DFT results

crystal; symmetry; theory; result
germanium ditelluride (GeTe2); P-3m1; r²SCAN+rVV10; "conventional cell volume 81.63 Å³; number of atoms in the cell 3"
Cu2O4Sm; C2/c; GGA-PBE; unit cell volume (Z = 4) 326.2 Å³
C2TaZr; P4/mmm; r²SCAN; "cell volume V 47.99 Å³; number of formula units Z 1"
ordered InSe0.25S0.75; Pm; r²SCAN+rVV10; unit cell volume (8 atoms) 195.0 Å³